DFT results

When CaH<sub>6</sub>Th (R-3m, rhombohedral) is calculated with r²SCAN, the net spin moment is 0.00 μB per atom.
We ran GGA-PBE on NiSbSc (Pnma, orthorhombic) and found that its net spin moment is 0.00 μB per atom.
When Au<sub>4</sub>Er (I4/m, tetragonal) is calculated with r²SCAN (remark: 4f moments left out), the net spin moment is 0.00 μB per atom.
We ran r2SCAN+rVV10 on GeNdPTh (I4<sub>1</sub>md, tetragonal) (remark: 4f moments left out) and found that its net spin moment is 0.00 μB per atom.